DFT results

Cs₂ZnSi (Cmcm) / r²SCAN / total spin moment: 0.00 μB per formula unit
Sc3ZnIn2 (P4/mmm) / r²SCAN / total spin moment: 0.00 μB per formula unit
Ni₂FeO₃ (C2/c) / r²SCAN+U / total spin moment: 0.00 μB per formula unit
Cs6K3MnSb4 (P63/mmc) / GGA-PBE (remark: another spin order may be lower) / total spin moment: 4.00 μB per formula unit
sodium hexafluorozirconate(IV) (Na₂ZrF₆) (P4₂/mnm) / GGA-PBE / total spin moment: 0.00 μB per formula unit
Y₂ScBC₃ (Cmcm) / r²SCAN / total spin moment: 0.00 μB per formula unit
Zn₃ZrS₅ (Pmma) / r²SCAN / total spin moment: 0.00 μB per formula unit
NbVC₂ (R3̄m) / r²SCAN (remark: the magnetic order is undecided) / total spin moment: 0.00 μB per formula unit
barium hexafluorostannate (BaSnF₆) (R3̄) / r²SCAN+rVV10 / total spin moment: 0.00 μB per formula unit
PbTaSe₂ (P6̄m2) / LAK / total spin moment: 0.00 μB per formula unit
vacancy-ordered double perovskite potassium hexachlorotitanate(IV) / r²SCAN+rVV10 / total spin moment: 0.00 μB per formula unit
MnNiAl₂ (P4/mmm) / PW91 / total spin moment: 2.14 μB per formula unit